Simulation summary

MoSi2-type TaNi₂(001) on a hexagonal GaN(101̄0) substrate by r²SCAN+rVV10 (remark: this method failed a lab check: work of separation) -> work per unit area to separate the interface into two free surfaces 2.78 J/m^2
Sn3GeTe4 [R3m] by r²SCAN+rVV10 -> density 6.32 g/cm³, decomposition energy (negative if stable) 20 meV per atom, cohesive energy (E_coh) 3.27 eV per atom
tetragonal ZnGeAs₂(100)/tetragonal ZnSiAs₂(100) heterointerface, fit 3 by r²SCAN+rVV10 with HSE06 band edges (remark: not checked against measurements) -> valence band offset of ZnGeAs₂ with respect to ZnSiAs₂ 0.26 eV, conduction band offset of ZnGeAs₂ with respect to ZnSiAs₂ -0.41 eV
Sc3MoN5 [C2/m] by r²SCAN -> magnetization M 0.0 Bohr magnetons per atom
ZrCu₈In₃ [P3m1] by r²SCAN -> Re(ε) at 633 nm -16, absorptive part ε2 of the complex permittivity for 633 nm light 23
MnGa₄ [Im3̄m] by r²SCAN -> interband contribution to ε2 at 3 eV 28, interband contribution to ε2 at 5 eV 9.4
Ba2GeS5 [Cm] by r²SCAN+rVV10 and r²SCAN -> elastic stiffness C11 56.0 GPa, elastic stiffness C12 25.2 GPa, elastic stiffness C13 25.5 GPa, elastic stiffness C22 79.5 GPa, elastic stiffness C23 13.7 GPa, elastic stiffness C33 64.4 GPa
WPt₃ [I4/mmm] by r²SCAN -> reflectivity for light of wavelength 450 nm 62 %, reflectivity for light of wavelength 550 nm 57 %, reflectivity for light of wavelength 633 nm 55 %, reflectivity for light of wavelength 650 nm 55 %
Ag₂CdSiTe₄ [I4̄2m] by r²SCAN+rVV10 -> electron effective mass m* 0.11 mₑ
Mg2NiCr3S8 [R-3m], at 600 K by r²SCAN (remark: metallic, and in good metals electrons carry most of the heat; the lattice part leaves out scattering by electrons, so may be too high) -> κ_lat (a axis) 3.4 W/m-K, κ_lat (b axis) 3.4 W/m-K, lattice part of the thermal conductivity along c 2.3 W/m-K
Fe₂Co₃Pt [P3̄m1], under uniaxial strain of +2.4% in the [0001] direction, other dimensions fixed by GGA-PBEsol -> magnetization M 1.8 Bohr magnetons per atom
Ba2IrAuN [P4/mmm] by r²SCAN+rVV10 -> plasma energy 4.56 eV, Fermi velocity vF (rms) 7.31 ×10⁵ m/s, electrical resistivity times electron MFP 17.9 ×10⁻¹⁶ Ω m², lowest plasma frequency ωp 3.59 eV, ωp,max 6.06 eV, ρλ product along the best axis 11.2 ×10⁻¹⁶ Ω m²